[r2SCAN] Er5NiPb3 (P63/mcm): first-neighbor distance r(Er–Ni) = 2.70 angstrom, first-neighbor distance r(Er–Pb) = 3.14 angstrom